Sc2V4O9 (001) (space group P2/c), V-terminated, with 3 O and Sc beneath
functional: r²SCAN+U
tensile surface stress averaged over directions: -1.6 N/m

Y6C3S2 (131) (space group C2/m), terminated by 3 Y, with C3S2 beneath
functional: r2SCAN
tensile surface stress averaged over directions: 1.5 N/m

Ti5GaSb2 (space group I4/mcm), (101) surface, ending in Ti over Sb
functional: r2SCAN
tensile surface stress averaged over directions: 1.6 N/m

MnIrSi (101) (space group Pnma), MnSi-terminated, with Mn beneath
functional: r2SCAN
tensile surface stress averaged over directions: 0.4 N/m

lithium tantalate (LiTaO3) (space group Pnma), (010) face, terminated by a half-occupied layer of Li, with O beneath
functional: r2SCAN
tensile surface stress averaged over directions: 1.2 N/m

Co3Si (10-11) (space group P6_3/mmc), CoSi-terminated, with 2 Co beneath
functional: r2SCAN
tensile surface stress averaged over directions: 1.7 N/m

Y5Sn3 (space group P63/mcm), (10-10) surface, ending in Sn over Y
functional: r2SCAN
tensile surface stress averaged over directions: 1.0 N/m

Eu(ClO4)3 (space group P63/m), (10-10) surface, ending in half a plane of O over half a plane of O and Cl
functional: r2SCAN
tensile surface stress averaged over directions: 0.4 N/m

NaInS2 (10-14) (space group R-3m), S-terminated, with NaIn beneath
functional: r2SCAN
tensile surface stress averaged over directions: 1.0 N/m

full-Heusler ScPt2Sn (111), terminated by a half-occupied layer of Sn, with Pt beneath
functional: r2SCAN
tensile surface stress averaged over directions: 1.9 N/m

HfNi2Si2 (space group I4/mmm), (001) surface, ending in half a plane of Hf over Si
functional: r2SCAN
tensile surface stress averaged over directions: 1.5 N/m

CaNiAl6 (001) (space group P4/mmm), terminated by a half-occupied layer of Ca, with Al beneath
functional: r2SCAN
tensile surface stress averaged over directions: 2.6 N/m